First-principles data

orthorhombic Ca$_3$Ga$_2$As$_4$ [Pnnm, #58] was studied in DFT (r2SCAN), where its energy above hull (E$_{hull}$) equals 0.0 meV atom⁻¹, its cohesive energy of the solid equals 3.64 eV per atom and its calculated density equals 4.31 g/cm3.